DFT results

Crystal	Symmetry	Theory	Remark	Net moment [μB/atom]
Ca16GeMo15O48	P-1	r²SCAN+U	-	0.03
OsNbO4	P21	DFT-r2SCAN	-	0.00
Ag3CuIn4Te8	P-4	r²SCAN+rVV10	-	0.00
Gd8Al7MoO24	P-1	DFT-r2SCAN	the magnetic order is undecided	1.32
Cs16Hg7SnI8Br24	Cm	DFT-HSE06	-	0.00
TiPoO4	Pnna	r²SCANh	-	0.00
Ti8WSn2	Immm	DFT-r2SCAN	-	0.00
silver orthovanadate	Pmn21	DFT-r2SCAN	-	0.00
Mg11ZnSe12	P3m1	r²SCAN+rVV10	-	0.00
CaLaAg2O4	P4/mmm	DFT-r2SCAN	-	0.00
BaC2	Cmcm	DFT-r2SCAN	-	0.00
La3Si2	P4/mbm	HSEsol	-	0.12
Mg6LaTi	P4/mmm	DFT-PBEsol	not the ground state	0.11
Sr2FeAlO6	Fm-3m	r²SCAN+U	-	0.00
SrLaMnNbO6	Pc	DFT-HSE06	-	0.00
SrLaAlGeO6	F-43m	DFT-HSE06	-	0.00